First-principles data

Task: estimate the DFT-r2SCAN result for KTa2Mo2Si8N16 (Amm2).
Answer: cell volume V 713.4 Å³ and number of atoms in the cell 58